Computed values

With r2SCAN+rVV10, we obtain for triclinic C10H14N3O8P [P-1] a ΔE_hull of 550 meV atom⁻¹, an E_coh per atom of 4.45 eV per atom and a crystallographic density Dx of 1.66 g/cm^3. With r2SCAN+rVV10, we obtain for triclinic USe2Br2 [P-1] a ΔE_hull of 0.0 meV atom⁻¹, an E_coh per atom of 4.19 eV per atom, a crystallographic density Dx of 5.93 g/cm^3 and a SOC-corrected formation energy of -1.307 eV per atom. With r2SCAN+rVV10, we obtain for monoclinic Rb2HgAuI6 [C2/m] a ΔE_hull of 41 meV atom⁻¹, an E_coh per atom of 2.28 eV per atom, a crystallographic density Dx of 5.38 g/cm^3 and a SOC-corrected formation energy of -0.776 eV per atom. Calculations on monoclinic FrAgHfTe3 [P2_1/m] with r2SCAN+rVV10 yield a ΔE_hull of 0.0 meV atom⁻¹, a crystallographic density Dx of 7.16 g/cm^3 and a SOC-corrected formation energy of -0.902 eV per atom. With r2SCAN+U, we obtain for monoclinic KFe3(CO3)4 [C2] a ΔE_hull of 35 meV atom⁻¹ and a crystallographic density Dx of 3.43 g/cm^3. Calculations on monoclinic C17H15CdNO6 [C2/c] with r2SCAN+rVV10 yield a ΔE_hull of 193 meV atom⁻¹, an E_coh per atom of 5.06 eV per atom and a crystallographic density Dx of 1.96 g/cm^3. Calculations on triclinic ordered BaSe1.5S0.5 [P1] with r2SCAN+rVV10 yield a ΔE_hull of 24 meV atom⁻¹, an E_coh per atom of 4.24 eV per atom and a crystallographic density Dx of 4.69 g/cm^3. With r2SCAN+rVV10, we obtain for monoclinic KHfSe2F [P2_1/m] a ΔE_hull of 0.0 meV atom⁻¹, an E_coh per atom of 5.03 eV per atom, a crystallographic density Dx of 5.35 g/cm^3 and a SOC-corrected formation energy of -2.248 eV per atom. Calculations on orthorhombic LiYPaSe4 [Imma] with r2SCAN+rVV10 yield a ΔE_hull of 45 meV atom⁻¹, an E_coh per atom of 5.16 eV per atom, a crystallographic density Dx of 5.35 g/cm^3 and a SOC-corrected formation energy of -1.778 eV per atom. Calculations on NaBa2Cu3S5 [C2/m] with r2SCAN meta-GGA yield a ΔE_hull of 34 meV atom⁻¹, an E_coh per atom of 4.07 eV per atom and a crystallographic density Dx of 4.59 g/cm^3. Calculations on triclinic C16H20N2O6 [P-1] with r2SCAN+rVV10 yield a ΔE_hull of 234 meV atom⁻¹, an E_coh per atom of 4.76 eV per atom and a crystallographic density Dx of 1.44 g/cm^3. With r2SCAN+U, we obtain for monoclinic Ba2Mn(AsO4)2 [P2_1/c] a ΔE_hull of 5 meV atom⁻¹ and a crystallographic density Dx of 4.78 g/cm^3. With r2SCAN+rVV10, we obtain for trigonal Cs3CaPb2Cl9 [P-3m1] a ΔE_hull of 23 meV atom⁻¹, an E_coh per atom of 3.60 eV per atom, a crystallographic density Dx of 3.81 g/cm^3 and a SOC-corrected formation energy of -2.057 eV per atom. With r2SCAN+rVV10, we obtain for Cs2CaMgAs2 [Ibam] a ΔE_hull of 11 meV atom⁻¹, an E_coh per atom of 2.91 eV per atom and a crystallographic density Dx of 4.01 g/cm^3. Calculations on monoclinic RbCuCrF6 [C2] with r2SCAN+U yield a ΔE_hull of 16 meV atom⁻¹ and a crystallographic density Dx of 3.88 g/cm^3. Calculations on K2Be3Se4 [P2/c] with r2SCAN meta-GGA yield a ΔE_hull of 0.0 meV atom⁻¹, an E_coh per atom of 3.70 eV per atom and a crystallographic density Dx of 3.57 g/cm^3. Calculations on tetragonal Bi2ScO4F [P4/mmm] with r2SCAN meta-GGA yield a ΔE_hull of 64 meV atom⁻¹, an E_coh per atom of 4.88 eV per atom, a crystallographic density Dx of 7.87 g/cm^3 and a SOC-corrected formation energy of -2.165 eV per atom. Calculations on monoclinic NaAg2SeCl8 [P2/m] with r2SCAN+rVV10 yield a ΔE_hull of 64 meV atom⁻¹, an E_coh per atom of 2.50 eV per atom and a crystallographic density Dx of 3.45 g/cm^3. Calculations on tetragonal K2BaFeO4 [I-4] with r2SCAN+U yield a ΔE_hull of 63 meV atom⁻¹ and a crystallographic density Dx of 3.84 g/cm^3. Calculations on C10H8N6Se2Zn [Cmce] with r2SCAN+rVV10 yield a ΔE_hull of 270 meV atom⁻¹, an E_coh per atom of 4.83 eV per atom and a crystallographic density Dx of 2.24 g/cm^3. Calculations on trigonal Ac3Ga2RhO9 [P-3m1] with r2SCAN meta-GGA yield a ΔE_hull of 10 meV atom⁻¹, an E_coh per atom of 5.90 eV per atom, a crystallographic density Dx of 9.49 g/cm^3 and a SOC-corrected formation energy of -2.746 eV per atom. Calculations on triclinic C13H7Cl3O2 [P-1] with r2SCAN+rVV10 yield a ΔE_hull of 270 meV atom⁻¹, an E_coh per atom of 5.22 eV per atom and a crystallographic density Dx of 1.66 g/cm^3. Calculations on monoclinic Fr2Zn3F8 [C2/m] with r2SCAN meta-GGA yield a ΔE_hull of 36 meV atom⁻¹, a crystallographic density Dx of 5.60 g/cm^3 and a SOC-corrected formation energy of -2.675 eV per atom. Calculations on monoclinic Tl2CaNb2O7 [C2/m] with r2SCAN+rVV10 yield a ΔE_hull of 18 meV atom⁻¹, an E_coh per atom of 5.91 eV per atom, a crystallographic density Dx of 7.06 g/cm^3 and a SOC-corrected formation energy of -2.511 eV per atom. With r2SCAN+rVV10, we obtain for trigonal RbLiSbCl6 [P312] a ΔE_hull of 79 meV atom⁻¹, an E_coh per atom of 2.97 eV per atom, a crystallographic density Dx of 2.64 g/cm^3 and a SOC-corrected formation energy of -1.509 eV per atom. With r2SCAN+rVV10, we obtain for monoclinic PSe [C2/m] a ΔE_hull of 54 meV atom⁻¹, an E_coh per atom of 3.15 eV per atom and a crystallographic density Dx of 3.64 g/cm^3. Calculations on triclinic Zn2(AsO4)(OH) [P-1] with r2SCAN meta-GGA yield a ΔE_hull of 0.0 meV atom⁻¹, an E_coh per atom of 3.97 eV per atom and a crystallographic density Dx of 4.59 g/cm^3. When it is measured, the density is 4.55 g/cm³ (paradamite, measured specific gravity). With r2SCAN meta-GGA, we obtain for SrDyAl3O7 [Cmm2] (remark: 4f levels left out) a ΔE_hull of 23 meV atom⁻¹ and a crystallographic density Dx of 4.76 g/cm^3. With r2SCAN meta-GGA, we obtain for rhombohedral CsReF6 [R-3] a ΔE_hull of 0.0 meV atom⁻¹, an E_coh per atom of 4.35 eV per atom, a crystallographic density Dx of 5.01 g/cm^3 and a SOC-corrected formation energy of -2.656 eV per atom. With r2SCAN+rVV10, we obtain for monoclinic (AsCl3)3(Cl2) [Cm] a ΔE_hull of 46 meV atom⁻¹, an E_coh per atom of 2.45 eV per atom and a crystallographic density Dx of 2.31 g/cm^3. Calculations on Cs2CaSn2S4 [C2/m] with r2SCAN+rVV10 yield a ΔE_hull of 26 meV atom⁻¹, an E_coh per atom of 3.86 eV per atom, a crystallographic density Dx of 4.05 g/cm^3 and a SOC-corrected formation energy of -1.302 eV per atom. With r2SCAN meta-GGA, we obtain for rhombohedral Li4Tb3TmSe8 [R-3m] a ΔE_hull of 1 meV atom⁻¹ and a crystallographic density Dx of 5.86 g/cm^3.